compound; symmetry; method; remark; total spin moment [μB/formula unit]
Pd3Ni3Co2; #10; BEEF-vdW; another spin order may be lower; 6.50
RbCsSeO4; #63; r2SCAN; -; 0.00
Ga2MnTiY2B; #8; TASK; another spin order may be lower; 2.95
OsWV6; #123; r2SCAN; -; 0.00
K2CsP2; #12; r2SCAN+rVV10; -; 0.5
Sc2MnCuIn4; Amm2; r2SCAN; another spin order may be lower; 2.95
Al2IrMn; #139; r2SCAN; -; 0.00
Al5Ga3Fe2; #57; r2SCAN; -; 0.00
Zn3NiMo6N2; #1; r2SCAN; -; 0.00
LaEuB12; #123; PBE+U; another spin order may be lower; 6.96
LiMn2O10S2; #1; r2SCAN+U; -; 0.00
OsAsS; P21; r2SCAN+rVV10; -; 0.00
V2MnNiO6; #1; r2SCAN+U; -; 0.00
CsRbK2F4; P4/mmm; BEEF-vdW; -; 0.00
CrSe2; P-3m1; r2SCAN+rVV10; -; 2.30
wurtzite BeO; -; PBE; -; 0.00
CaBaSi; #129; PBE; -; 0.00
Ni2CoSc4; #166; r2SCAN; -; 0.00
NiCu3S4; #215; r2SCAN; the magnetic order is undecided; 0.00
Er2Ni2Sn; P4/mbm; PBEsol; 4f moments left out; 0.00
luzonite-type Ga3InP4; -; r2SCANh; -; 0.00
Be4Ac3SmO10; #1; r2SCAN; 4f moments left out; 0.00
Cr6TiSr4O16; #217; PBE+U; another spin order may be lower; 16.01
Sn2PtPd3Tm2; #160; PBE; 4f moments left out; 0.00